DFT results

tetragonal BiNaS2 in P4/nmm
functional: r2SCAN+rVV10
formation energy: -0.82 eV/atom

LiMg2MnO4 in P4/mmm
functional: r2SCAN+U
formation energy: -2.54 eV/atom

tetragonal Ba2IrN2Pt in P4_2/mmc
functional: r2SCAN
formation energy: -0.75 eV/atom

cubic CaF3Mo in Pm-3m
functional: r2SCAN
formation energy: -2.26 eV/atom

orthorhombic BaO2Pb in Fdd2
functional: rev-vdW-DF2
formation energy: -1.98 eV/atom

monoclinic Hg2Mg2Te5Zn in Cm
functional: PBEsol
formation energy: -0.45 eV/atom

monoclinic CaHNaO4Si in P2_1
functional: r2SCAN+rVV10
formation energy: -2.67 eV/atom

orthorhombic B4Mo2Ni2Zr in Immm
functional: r2SCAN
formation energy: -0.51 eV/atom

hexagonal NScTi2 in P6_3/mmc
functional: LDA
remark: doubtful: it includes the strain energy of another functional's geometry
formation energy: -1.11 eV/atom

Sc2RuAl in P4/mmm
functional: PBE
formation energy: -0.57 eV/atom

Hg3GeF6 in R-3
functional: rev-vdW-DF2
formation energy: -1.79 eV/atom

2H-Te2W
functional: MACE-MPA-0 (machine-learned potential)
remark: doubtful: it includes the strain energy of another functional's geometry
formation energy: -0.11 eV/atom
measured: Te2W (Pmn21): formation enthalpy = -38 kJ/mol (single crystal, 298.15 K, fluorine combustion calorimetry)

monoclinic Bi2Pd3Se2 in C2/m
functional: r2SCAN+rVV10
formation energy: -0.38 eV/atom

trigonal HgIn6K2 in P-3m1
functional: r2SCAN
formation energy: -0.19 eV/atom

orthorhombic LuP2Rb3 in Ibam
functional: r2SCAN+rVV10
formation energy: -0.80 eV/atom

In2MnAlO6 in P-6m2, 1 + 1 superlattice
functional: PBEsol
formation energy: -1.97 eV/atom